First-principles data

LiMoO2 (space group R-3m) / r²SCAN+U and HSE06 / strongest infrared line 422 cm-1 / strongest infrared line's intensity 1573 km/mol / total infrared intensity 2663 km/mol / highest polar longitudinal frequency 651 cm-1
Ag3VSe4 (space group P-43m) / r²SCAN+rVV10 and r²SCAN / strongest infrared line 306 cm-1 / strongest infrared line's intensity 218 km/mol / total infrared intensity 286 km/mol / highest polar longitudinal frequency 310 cm-1
CsUO3Cl (space group P21/m) / DFT (r2SCAN) / strongest infrared line 365 cm-1 / strongest infrared line's intensity 1254 km/mol / total infrared intensity 3557 km/mol / highest polar longitudinal frequency 908 cm-1
NiAl2O4 (space group Imma) / r²SCAN+U and HSE06 / strongest infrared line 439 cm-1 / strongest infrared line's intensity 876 km/mol / total infrared intensity 4897 km/mol / highest polar longitudinal frequency 870 cm-1
Ca2BN2F (space group Pnma) / DFT (r2SCAN) / strongest infrared line 1758 cm-1 / strongest infrared line's intensity 1364 km/mol / total infrared intensity 4222 km/mol / highest polar longitudinal frequency 1821 cm-1
Na2BeSiO4 (space group P2_1/c) / DFT (r2SCAN) / strongest infrared line 947 cm-1 / strongest infrared line's intensity 977 km/mol / total infrared intensity 4632 km/mol / highest polar longitudinal frequency 1090 cm-1
KAuO2 (space group Pmmm) / DFT (r2SCAN) / strongest infrared line 538 cm-1 / strongest infrared line's intensity 1274 km/mol / total infrared intensity 1704 km/mol / highest polar longitudinal frequency 676 cm-1
TmAl3C3 (space group P6_3/mmc) / DFT (r2SCAN) / strongest infrared line 534 cm-1 / strongest infrared line's intensity 5623 km/mol / total infrared intensity 13340 km/mol / highest polar longitudinal frequency 848 cm-1
Cu2MnGeS4 (space group I-42m) / r²SCAN and HSE06 / strongest infrared line 362 cm-1 / strongest infrared line's intensity 548 km/mol / total infrared intensity 1704 km/mol / highest polar longitudinal frequency 387 cm-1
ScSiSe3 (space group R-3) / r²SCAN+rVV10 and r²SCAN / strongest infrared line 199 cm-1 / strongest infrared line's intensity 1029 km/mol / total infrared intensity 1806 km/mol / highest polar longitudinal frequency 438 cm-1
BaAg2S2 (space group I4_1/amd) / r²SCAN+rVV10 and r²SCAN / strongest infrared line 198 cm-1 / strongest infrared line's intensity 389 km/mol / total infrared intensity 938 km/mol / highest polar longitudinal frequency 357 cm-1
MgScON (space group P4/mmm) / DFT (r2SCAN) / strongest infrared line 292 cm-1 / strongest infrared line's intensity 2681 km/mol / total infrared intensity 5785 km/mol / highest polar longitudinal frequency 714 cm-1